CaP2N4 in Cc was studied in r²SCAN, where its elastic constant (C44) equals 105 GPa, its elastic constant (C55) equals 125 GPa, its elastic constant (C66) equals 61.9 GPa, its elastic constant (C15) equals 2.5 GPa, its elastic constant (C25) equals 36.9 GPa and its elastic constant (C35) equals -3.5 GPa.

Ni2CoMn3(PO4)6 in P1 was studied in r²SCAN+U, where its elastic constant (C24) equals -14.6 GPa, its elastic constant (C25) equals 4.6 GPa, its elastic constant (C26) equals -22.4 GPa, its elastic constant (C34) equals -11.5 GPa, its elastic constant (C35) equals -13.2 GPa and its elastic constant (C36) equals -10.0 GPa.

Within r²SCAN, diniobium carbide (Nb2C) in Pbcn is found to have an elastic constant (C44) of 104 GPa, an elastic constant (C55) of 126 GPa and an elastic constant (C66) of 126 GPa.

cesium tetradecahydrononaborate (CsB9H14) in P-1 was studied in r²SCAN, where its elastic constant (C24) equals 1.4 GPa, its elastic constant (C25) equals -0.7 GPa, its elastic constant (C26) equals -3.1 GPa, its elastic constant (C34) equals -1.7 GPa, its elastic constant (C35) equals 0.0 GPa and its elastic constant (C36) equals -0.9 GPa.